When a Mg_{La} center in lanthanum yttrium oxide La3YO6 (space group R-3, #148) is calculated with r²SCAN with HSE06 band edges, the photoluminescence linewidth at 300 K for recombination of a conduction-band electron with the defect in charge state 0 is 0.71 eV.